First-principles data

Formula  Symmetry  Method  Result
hexagonal ZrTiSi  P-62m, hexagonal  PBE  unit-cell volume (9 atoms) 159.0 Å³
orthorhombic TiSnGe2O8  Imm2, orthorhombic  PBEsol  unit-cell volume 248.7 Å³; number of atoms in the cell 24